Calculated properties

GaCrV2O6 in R3 by r2SCAN+U (remark: without LO-TO splitting) → top zone-centre optical mode 682 cm⁻¹
YMg2Al5 in I4/mmm by r²SCAN → imaginary part of the interband dielectric function at 3 eV 18, imaginary part of the interband dielectric function at 5 eV 3.6